Simulation summary

r2SCAN+rVV10 run on LiBa2UTe5 [Cmc21, orthorhombic] finished: closest Li–Te contact distance = 2.68 angstrom, closest U–Te contact distance = 2.90 angstrom, closest Ba–Te contact distance = 3.36 angstrom
DFT (r2SCAN) run on TbPtAl [Pnma, orthorhombic] finished: closest Pt–Al contact distance = 2.59 angstrom, closest Tb–Pt contact distance = 2.85 angstrom
r2SCAN+rVV10 run on HgSn2I4 [R-3m, rhombohedral] finished: closest Sn–I contact distance = 3.18 angstrom, closest Hg–I contact distance = 3.84 angstrom
DFT (r2SCAN) run on delafossite CoPdO2 [R-3m, rhombohedral] finished: closest Co–O contact distance = 1.89 angstrom, closest Pd–O contact distance = 2.00 angstrom
r2SCAN+rVV10 run on Ra2Te3 [P-1, triclinic] finished: NN Te–Te separation = 3.08 angstrom, closest Ra–Te contact distance = 3.54 angstrom
DFT (r2SCAN) run on Y6Si2C [P21/c, monoclinic] finished: closest Y–C contact distance = 2.45 angstrom, closest Y–Si contact distance = 2.90 angstrom
r2SCAN+U run on MgInMoO4 [Imma, orthorhombic] finished: closest Mg–O contact distance = 2.00 angstrom, closest Mo–O contact distance = 2.15 angstrom, closest In–O contact distance = 2.17 angstrom
DFT (r2SCAN) run on TiNi2Ga2 [Pmmn] finished: closest Ti–Ni contact distance = 2.41 angstrom, closest Ni–Ga contact distance = 2.44 angstrom